Computed values

Calculations on orthorhombic Ag2Au7Al2 (#44) with r2SCAN yield a ρ_calc of 14.4 g/cm3.
Calculations on V(PO4)F (C2/c) with r²SCAN+U yield an average vibrational frequency of the vanadium atoms of 332 cm⁻¹, an average vibrational frequency of the phosphorus atoms of 626 cm⁻¹, an average vibrational frequency of the oxygen atoms of 518 cm⁻¹ and an average vibrational frequency of the fluorine atoms of 323 cm⁻¹.
Calculations on Zr2Ni2InBi (I-42d) with HSE06 + SOC yield an intrinsic a-axis thermopower at 300 K of -338 μV K⁻¹, an intrinsic a-axis thermopower at 600 K of -167 μV K⁻¹, an intrinsic a-axis thermopower at 900 K of -128 μV K⁻¹, an undoped c-axis Seebeck coefficient at 300 K of -313 μV K⁻¹, an undoped c-axis Seebeck coefficient at 600 K of -219 μV K⁻¹ and an undoped c-axis Seebeck coefficient at 900 K of -188 μV K⁻¹.
With r2SCAN, we obtain for trigonal Pt3Zn2Ga (#164) a ρλ along the worst axis of 8.70 ×10⁻¹⁶ Ω m².
Calculations on triclinic CsCuScBr6 (#1) with r²SCAN+rVV10 shifted to the HSE06 gap yield a calculated absorption edge offset above E_g of 0.16 eV, an absorption threshold for vertical transitions at α = 10 μm⁻¹ of 2.14 eV, an α_direct at λ = 589 nm of 4.9 per μm and an ideal solar cell efficiency for a 0.5 μm thick absorber with direct absorption only of 19.6 %.
Calculations on orthorhombic Sc5Ru6Si (#71) with r2SCAN yield a Sc 3d projected DOS at the Fermi level (states/eV per Sc atom) of 0.23, a Ru 4d projected DOS at the Fermi level (states/eV per Ru atom) of 0.64 and a Si 3p projected DOS at the Fermi level (states/eV per Si atom) of 0.20.
Calculations on Ca3RhIn3Sn2 (P-62m) with r2SCAN yield a Sn 5s orbital occupancy per atom of 1.5, an occupied Sn 5s band centre relative to E_F of -7.20 eV, a Sn 5p orbital occupancy per atom of 3.5 and an occupied Sn 5p band centre relative to E_F of -1.90 eV.
With PBEsol, we obtain for tetragonal ordered Cs0.5Rb0.5HCl2 (#97) (under 1 GPa pressure) a m_h* (harmonic average over directions) of 1.191 m₀.
With PET-OMat-S (machine-learned potential), we obtain for tetragonal ordered Ta0.25Nb1.75Pt (#107) an isotropic shear modulus μ (Hill approximation) of 51.81 GPa, a polycrystalline Young's modulus (Hill) of 142.7 GPa, a frequency of the highest optical mode at Γ in the computed cell of 224.2 cm⁻¹, a formation energy referenced to the P4/nmm phases of Nb2Pt and Ta2Pt of 5.962 meV per atom, a VRH Poisson's ratio of 0.377 and a longitudinal wave velocity of the polycrystalline aggregate of 4.546 km s⁻¹.
Calculations on rhombohedral ordered Mg0.4Cd0.6Se (#166) (under +5.4% shear between [1-100] and [11-20]) with PBEsol yield a lowest Γ-point phonon frequency excluding acoustic modes (imaginary reported as negative) of 24.60 cm⁻¹.
Calculations on hexagonal SrPdAu4 (#187) with r2SCAN yield a cell volume per atom of 21 A^3/atom.
With r2SCAN, we obtain for tetragonal CaPdAgAu (#119) a Ca 3d projected DOS at the Fermi level (states/eV per Ca atom) of 0.26, a Pd 4d projected DOS at the Fermi level (states/eV per Pd atom) of 0.11, an Ag 4d projected DOS at the Fermi level (states/eV per Ag atom) of 0.022 and an Au 5d projected DOS at the Fermi level (states/eV per Au atom) of 0.032.